{"compound": "rocksalt BaO", "space_group": "Fm-3m", "method": "evGW0", "calculated bandgap energy [eV]": 4.01, "lab value": "band gap = 4.2 eV (single crystal)"}
{"compound": "ordered W0.5Mo0.5N", "space_group": "P-6m2", "method": "DFT (r2SCAN)", "mean atomic volume [A^3/atom]": 10.2}
{"compound": "CsCu3S2", "space_group": "P-3m1", "method": "r2SCAN, of the electrons alone, at long wavelengths", "double refraction": 0.510, "RI": 2.238}
{"compound": "Zr3CuH4", "space_group": "P4/mmm", "method": "DFT (r2SCAN)", "calculated density [g/cc]": 6.30, "density of states at the Fermi level [per eV per atom]": 0.344}